Computed values

1. Fe3PdB2 (Fmm2): r2SCAN volume of the conventional unit cell 237.8 Å³, number of atoms in the cell 24, volume per atom 9.909 Å³